With r2SCAN+rVV10, we obtain for RbAuH2F8 [C2/m] an energy above hull of 38 meV/atom, a cohesive energy of 3.05 eV/atom, a density of 4.23 g/cm³ and a formation energy with spin-orbit coupling of -1.701 eV/atom.